Computed values

When CsCaMn2Br8 (P-3) is calculated with r²SCAN+U+rVV10, the states at the Fermi level per eV per atom of its element (Ca 3d) is 0.065, the states at the Fermi level per eV per atom of its element (Mn 3d) is 0.68 and the states at the Fermi level per eV per atom of its element (Br 4p) is 0.98.